Computed values

| formula | functional | ideal work of separation (W_sep) [J/m2] | shortest interatomic distance across the interface [Å] | work function of the film minus that of the substrate [eV] |
|---|---|---|---|---|
| full-Heusler Co₂FeAl(100) on top of bct indium(101) | r²SCAN+rVV10 | 2.79 | 2.58 | 0.20 |